First-principles data

| Compound | Space group | Method | Result |
|---|---|---|---|
| CdZn3S4 | P3m1 | PET-OMat-S+D3(BJ) (machine-learned potential) | volume of the conventional unit cell 166.5 Å³; number of formula units Z 1 |
| orthorhombic AuRb3Ge4 | Pmmn | hybrid DFT (HSE06) | volume of the conventional unit cell 542.4 Å³; number of atoms in the cell 16 |
| TiNbC2 | R-3m | DFT (r2SCAN) | volume of the conventional unit cell (hexagonal axes, Z = 3) 128.5 Å³ |
| trigonal SiAs2CSe5 | P3m1 | rev-vdW-DF2 | volume of the conventional unit cell (9 atoms) 180.7 Å³; volume per atom 20.08 Å³ |
| monoclinic Be4PoSe3 | Pm | r²SCAN+rVV10 | volume of the conventional unit cell (Z = 2) 301.9 Å³ |
| CuAu-ordered GaAs0.5P0.5 | - | DFT (PBE) | volume of the conventional unit cell 88.92 Å³; number of atoms in the cell 4; volume per atom 22.23 Å³ |
| orthorhombic Co3FeB4 | Pmm2 | DFT (PBEsol) | volume of the conventional unit cell (8 atoms) 60.85 Å³ |
| monoclinic As | C2/m | DFT (PBEsol) | volume of the conventional unit cell (2 atoms) 39.07 Å³ |
| orthorhombic InAsSe | Cmcm | r²SCAN+rVV10 | volume of the conventional unit cell (Z = 4) 347.0 Å³ |
| trigonal Pt2O | P-3m1 | DFT (PBE) | volume of the conventional unit cell (Z = 1) 40.94 Å³ |
| hexagonal Ga3Co2Ta3 | P-62m | DFT (PBEsol) | volume of the conventional unit cell (8 atoms) 117.6 Å³ |
| Hf2TiAlC4 | Pmmm | SevenNet-l3i5 (machine-learned potential) | volume of the conventional unit cell 92.43 Å³; number of formula units Z 1 |
| rutile-type WO2 | - | DFT (r2SCAN) | volume of the conventional unit cell (Z = 2) 66.50 Å³; volume per atom 11.08 Å³ |
| tetragonal LaOBiTe2 | P4/nmm | DFT (r2SCAN) | volume of the conventional unit cell 296.1 Å³; number of atoms in the cell 10; volume per atom 29.61 Å³ |
| hexagonal GaSe | P-6m2 | PBE+D3(BJ) | volume of the conventional unit cell (8 atoms) 195.4 Å³ |
| monoclinic Cr2PdRb2Te4 | Pm | r²SCAN+rVV10 | volume of the conventional unit cell 260.1 Å³; number of formula units Z 1 |
| cubic Be2IrMn | Fm-3m | DFT (r2SCAN) | volume of the conventional unit cell (16 atoms) 171.0 Å³ |
| monoclinic NiIrGe2 | P21/m | PW91 | volume of the conventional unit cell 122.0 Å³; number of formula units Z 2; volume per atom 15.25 Å³ |
| tetragonal GaSc3N4 | P4/mmm | DFT (r2SCAN) | volume of the conventional unit cell 87.70 Å³; number of formula units Z 1 |
| orthorhombic In3BSbAs3 | Amm2 | DFT (r2SCAN) | volume of the conventional unit cell 413.0 Å³; number of atoms in the cell 16 |
| CuGaSiTe4 | I-4 | hybrid DFT (HSE06) | volume of the conventional unit cell 417.8 Å³; number of atoms in the cell 14; volume per atom 29.84 Å³ |
| orthorhombic Ti4SiC | Imma | DFT (PBEsol) | volume of the conventional unit cell (Z = 4) 364.7 Å³; volume per atom 15.20 Å³ |
| tetragonal CoNb | P4/mmm | HSE12s | volume of the conventional unit cell 27.51 Å³; number of formula units Z 1 |
| tetragonal AgAuSr2 | P4/mmm | MS2 | volume of the conventional unit cell 113.7 Å³; number of formula units Z 1 |